DFT results

| compound | symmetry | method | result |
|---|---|---|---|
| Rb2TlBr3 | Immm | r2SCAN | unit cell volume 480.0 Å³; number of formula units Z 2 |
| OsCoSb4 | P2/m | LDA | volume of the unit cell 120.8 Å³; number of formula units Z 1 |
| CoTiO3 | R-3 | rigid-ion Morse (force field) | cell volume V (hexagonal axes, 30 atoms) 318.0 Å³; volume per atom 10.60 Å³ |
| cadmium selenide | P3121 | PET-MAD-S 1.6 (machine-learned potential) | cell volume 152.8 Å³; number of formula units Z 3 |
| PtPd2Cu | Cmmm | MS2 | unit cell volume (8 atoms) 111.0 Å³; volume per atom 13.88 Å³ |
| ThCr2Si2-type BaCo2As2 | I4/mmm | RPBE | cell volume V 208.2 Å³; number of atoms in the cell 10 |
| Zr2HfCN2 | P-3m1 | SevenNet-0 (machine-learned potential) | volume of the unit cell (6 atoms) 74.34 Å³; volume per atom 12.39 Å³ |
| Sr2MgCd3Sb2Bi2 | Cm | PBEsol | unit cell volume 609.3 Å³; number of atoms in the cell 20 |